{"compound": "Bi6TeO12", "space_group": "R-3, no. 148", "system": "for T = 600 K", "method": "r2SCAN+rVV10", "phonon frequency at which cumulative κ_lat reaches 50% of the total [cm⁻¹]": 39, "phonon frequency at which cumulative κ_lat reaches 90% of the total [cm⁻¹]": 144}
{"compound": "CdHgZn2S4", "space_group": "Cm, no. 8", "system": "at 6 GPa", "method": "SevenNet-0 (machine-learned potential)", "lowest optical-branch frequency at the BZ center (negative for an imaginary mode) [cm⁻¹]": 28.40}
{"compound": "A15 Nb3Bi", "method": "PET-OMAD-S (machine-learned potential)", "average volume per atom [Å3/atom]": 19}
{"compound": "PbTi4S8", "space_group": "R-3m, no. 166", "method": "DFT-r2SCAN", "formation energy per atom [eV/atom]": -1.4}